rhombohedral LuBiO2 (space group R-3m, No. 166)
functional: r2SCAN, harmonic
lowest Γ-point optical phonon frequency (r2SCAN, negative if imaginary): 53 cm⁻¹
max. phonon frequency at q = 0 (r2SCAN, without NAC): 566 cm⁻¹
lowest cell-doubling phonon frequency (r2SCAN, negative if imaginary): 32 cm⁻¹
largest imaginary phonon frequency (r2SCAN, given as negative, 0 if none): 0 cm⁻¹
highest r2SCAN phonon frequency: 567 cm⁻¹
r²SCAN mean phonon frequency: 238 cm⁻¹

Na3In2 (space group P4132)
functional: r2SCAN, harmonic
lowest Γ-point optical phonon frequency (r2SCAN, negative if imaginary): 46 cm⁻¹
max. phonon frequency at q = 0 (r2SCAN, without NAC): 176 cm⁻¹
lowest cell-doubling phonon frequency (r2SCAN, negative if imaginary): 33 cm⁻¹
largest imaginary phonon frequency (r2SCAN, given as negative, 0 if none): 0 cm⁻¹
highest r2SCAN phonon frequency: 176 cm⁻¹
r²SCAN mean phonon frequency: 103 cm⁻¹